Simulation summary

| compound | space group | method | imaginary part of the interband dielectric function at 3 eV | imaginary part of the interband dielectric function at 5 eV |
|---|---|---|---|---|
| Ca2AgIn8 intermetallic | P4/mmm, tetragonal | r²SCAN | 6.8 | 3.9 |